{"compound": "LaPdSn", "space_group": "Pnma", "method": "r2SCAN+rVV10", "cell volume V (12 atoms) [Å³]": 290.3}
{"compound": "KHI₂", "space_group": "I4/mcm", "method": "MACE-MPA-0 (machine-learned potential)", "cell volume V (16 atoms) [Å³]": 571.5}
{"compound": "La2O3", "space_group": "R-3c", "method": "optB88-vdW", "cell volume V (hexagonal axes, 30 atoms) [Å³]": 536.7}
{"compound": "MgZrCo", "space_group": "Cmcm", "method": "MACE-MPA-0 (machine-learned potential)", "remark": "doubtful: it relaxed to a cell whose proportions differ from the given one's by over 8%", "cell volume V [Å³]": 225.6, "number of atoms in the cell": 12, "volume per atom [Å³]": 18.80}
{"compound": "Sc2Hf2Sn2N", "space_group": "I4/mmm", "method": "r²SCAN", "cell volume V [Å³]": 285.7, "number of atoms in the cell": 14, "volume per atom [Å³]": 20.41}
{"compound": "CaGa₂O₄ (calcium gallate)", "space_group": "Pna2₁", "method": "r²SCAN", "cell volume V [Å³]": 730.2, "number of atoms in the cell": 56}
{"compound": "wurtzite indium antimonide", "space_group": "P6₃mc", "method": "r2SCAN+rVV10", "cell volume V (Z = 2) [Å³]": 139.0}
{"compound": "RbBr3", "space_group": "R-3m", "method": "WC", "cell volume V (hexagonal axes) [Å³]": 582.1, "number of atoms in the cell": 12}
{"compound": "BaAg₂Te₂", "space_group": "I4/mmm", "method": "r2SCAN+rVV10", "cell volume V (10 atoms) [Å³]": 287.9}
{"compound": "MgZnSe2", "space_group": "Pmc21", "method": "GGA-PBEsol", "cell volume V (8 atoms) [Å³]": 194.0}
{"compound": "NbGe", "space_group": "Fm3̄m", "method": "GGA-PBE", "cell volume V (8 atoms) [Å³]": 146.9}
{"compound": "PbSiGe₂", "space_group": "R3m", "method": "GGA-PBEsol", "cell volume V (hexagonal axes, 12 atoms) [Å³]": 312.5}